compound	symmetry	method	result
Ca8RhZn2	C2/m	r2SCAN	states at the Fermi level per eV per atom of its element (Ca 3d) 0.82; states at the Fermi level per eV per atom of its element (Rh 4d) 0.18; states at the Fermi level per eV per atom of its element (Zn 3d) 0.005
BaSrAuIn	Amm2	r2SCAN	states at the Fermi level per eV per atom of its element (Ba 5d) 0.76; states at the Fermi level per eV per atom of its element (Sr 4d) 0.62; states at the Fermi level per eV per atom of its element (Au 5d) 0.064; states at the Fermi level per eV per atom of its element (In 5s) 0.022; states at the Fermi level per eV per atom of its element (In 5p) 1.09
MgAgGa	I4mm	r2SCAN	states at the Fermi level per eV per atom of its element (Ag 4d) 0.060; states at the Fermi level per eV per atom of its element (Ga 4s) 0.098; states at the Fermi level per eV per atom of its element (Ga 4p) 0.42
Sr2AgAl3	Cm	r2SCAN	states at the Fermi level per eV per atom of its element (Sr 4d) 0.67; states at the Fermi level per eV per atom of its element (Ag 4d) 0.069; states at the Fermi level per eV per atom of its element (Al 3p) 0.64
Ca4LaAg2	P21/m	r2SCAN	states at the Fermi level per eV per atom of its element (Ca 3d) 0.53; states at the Fermi level per eV per atom of its element (La 5d) 1.87; states at the Fermi level per eV per atom of its element (La 4f) 0.12; states at the Fermi level per eV per atom of its element (Ag 4d) 0.030
Hf3Ni2Cu4	P-62m	r2SCAN	states at the Fermi level per eV per atom of its element (Hf 5d) 0.80; states at the Fermi level per eV per atom of its element (Ni 3d) 0.25; states at the Fermi level per eV per atom of its element (Cu 3d) 0.080
TaV2W3	P4/mmm	r2SCAN	states at the Fermi level per eV per atom of its element (Ta 5d) 0.53; states at the Fermi level per eV per atom of its element (V 3d) 0.83; states at the Fermi level per eV per atom of its element (W 5d) 0.65
HfRuB4	Cmmm	r2SCAN	states at the Fermi level per eV per atom of its element (Hf 5d) 0.30; states at the Fermi level per eV per atom of its element (Ru 4d) 0.59; states at the Fermi level per eV per atom of its element (B 2p) 0.11
MgCu2Ge	Cmcm	r2SCAN	states at the Fermi level per eV per atom of its element (Cu 3d) 0.11; states at the Fermi level per eV per atom of its element (Ge 4s) 0.056; states at the Fermi level per eV per atom of its element (Ge 4p) 0.47
MgTi4SnC2	P-6m2	r2SCAN	states at the Fermi level per eV per atom of its element (Ti 3d) 0.55; states at the Fermi level per eV per atom of its element (Sn 5s) 0.015; states at the Fermi level per eV per atom of its element (Sn 5p) 0.11; states at the Fermi level per eV per atom of its element (C 2p) 0.035
BaMg2In3	P63/mmc	r2SCAN	states at the Fermi level per eV per atom of its element (Ba 5d) 0.63; states at the Fermi level per eV per atom of its element (In 5s) 0.093; states at the Fermi level per eV per atom of its element (In 5p) 0.64
Mn6Ru6Ga3Ge	R-3m	r2SCAN	states at the Fermi level per eV per atom of its element (Mn 3d) 0.46; states at the Fermi level per eV per atom of its element (Ru 4d) 0.70; states at the Fermi level per eV per atom of its element (Ga 4s) 0.023; states at the Fermi level per eV per atom of its element (Ga 4p) 0.13; states at the Fermi level per eV per atom of its element (Ge 4s) 0.022; states at the Fermi level per eV per atom of its element (Ge 4p) 0.090